crystal; symmetry; theory; formation energy per atom [eV/atom]
Pt2HgCd; P4/mmm; DFT-r2SCAN; -0.22
NaSbP2S6; P21; DFT-r2SCAN; -0.52